Calculated properties

HfNbN2 (Pmm2) by r²SCAN → unit cell volume (4 atoms) 45.46 Å³, volume per atom 11.37 Å³
Al3 Ga1 N4 (No. 215) by PET-OMAD-S (machine-learned potential) → unit cell volume 85.69 Å³, number of formula units Z 1
Pb3 S2 Te1 (No. 15) by HSE06 → unit cell volume 702.2 Å³, number of atoms in the cell 24
Ge3 Ni1 Pd3 Ti2 (No. 38) by r²SCAN → unit cell volume 272.5 Å³, number of formula units Z 2